Calculated properties

Compound, Symmetry, System, Theory, Remark, Result
CdCuAgSiTe₄, "I-4, no. 82", promethium replacing cadmium (Pm_Cd), r²SCAN+rVV10 with HSE06 band edges, 4f levels left out, (0/+) defect level above the top of the valence band 1.11 eV; (0/+) defect level below the bottom of the conduction band 0.05 eV
SrMgP3O2N5, P21/c, "O vacancy, site 4e at 0.28 0.55 0.45", DD-RSH-CAM, -, (0/2+) defect level above the top of the valence band 2.30 eV; (0/2+) defect level below the bottom of the conduction band 4.64 eV
Ba2CaPd3O6, Fmmm, interstitial O, HSE06, further charges may be stable, (-/0) defect level above the top of the valence band 1.10 eV; (-/0) defect level below the bottom of the conduction band 1.96 eV; (2-/-) defect level above the top of the valence band 1.79 eV; (2-/-) defect level below the bottom of the conduction band 1.27 eV
BaAsSe₃, "P2₁/c, no. 14", hydrogen at an interstitial site (Hᵢ), HSE06, -, (-/+) defect level above the top of the valence band 1.45 eV; (-/+) defect level below the bottom of the conduction band 0.96 eV
Ca₂SiB₂O₇, "P-42₁m, no. 113", beryllium replacing boron (Be_B), r²SCAN with HSE06 band edges, further charges may be stable, (-/0) defect level above the top of the valence band 1.52 eV; (-/0) defect level below the bottom of the conduction band 6.20 eV
Y₂SrO₄, "Pnma, no. 62", yttrium-on-strontium antisite defect (Y_Sr), DD-RSH-CAM, further charges may be stable, (0/+) defect level above the top of the valence band 6.07 eV; (0/+) defect level below the bottom of the conduction band 0.74 eV; (-/0) defect level above the top of the valence band 6.34 eV; (-/0) defect level below the bottom of the conduction band 0.47 eV
amorphous Zn₀.₂Sn₀.₂O₀.₆, -, "gallium replacing zinc (Ga_Zn), mean across sites", r2SCAN, the same calculation in HSE06 failed its lab check; a learned potential made the glass; only 1 of 6 sites gave a value, (-/+) defect level above the top of the valence band 2.12 eV
columbite-type V₂ZnO₆, -, hydrogen at an interstitial site (Hᵢ), r²SCAN with HSE06 band edges, -, (0/+) defect level above the top of the valence band 2.63 eV; (0/+) defect level below the bottom of the conduction band 0.87 eV
AlInP₂, "I-42d, no. 122", vanadium replacing indium, r²SCAN with HSE06 band edges, -, (0/+) defect level above the top of the valence band 0.28 eV; (0/+) defect level below the bottom of the conduction band 2.08 eV; (-/0) defect level above the top of the valence band 1.91 eV; (-/0) defect level below the bottom of the conduction band 0.45 eV
wurtzite GaN, P63mc, C on Ga's site next to Cd on Ga's site, HSE06, -, (0/+) defect level above the top of the valence band 0.94 eV; (0/+) defect level below the bottom of the conduction band 2.26 eV
BaAu2P4, Fddd, O on P's site, r²SCAN with HSE06 band edges, -, (-/+) defect level above the top of the valence band 0.44 eV; (-/+) defect level below the bottom of the conduction band 0.24 eV
tetragonal LaOF, -, nitrogen replacing oxygen (N_O), DD-RSH-CAM, -, (-/0) defect level above the top of the valence band 3.51 eV; (-/0) defect level below the bottom of the conduction band 4.55 eV
Sc₂SrS₄, "Pnma, no. 62", hydrogen at an interstitial site (Hᵢ), DD-RSH-CAM, -, (-/+) defect level above the top of the valence band 2.21 eV; (-/+) defect level below the bottom of the conduction band 0.55 eV
InAgTeSe, "Cc, no. 9", nitrogen replacing selenium (N_Se), DD-RSH-CAM, -, (-/0) defect level above the top of the valence band 0.15 eV; (-/0) defect level below the bottom of the conduction band 1.07 eV
PtMgSr₃O₆, "R-3c, no. 167", magnesium-on-platinum antisite defect (Mg_Pt), r²SCAN with HSE06 band edges, further charges may be stable, (2-/-) defect level above the top of the valence band 1.13 eV; (2-/-) defect level below the bottom of the conduction band 3.36 eV
wurtzite ZnO, P63mc, interstitial O, DD-RSH-CAM, -, (0/+) defect level above the top of the valence band 1.67 eV; (0/+) defect level below the bottom of the conduction band 2.25 eV; (2-/0) defect level above the top of the valence band 3.91 eV; (2-/0) defect level below the bottom of the conduction band 0.01 eV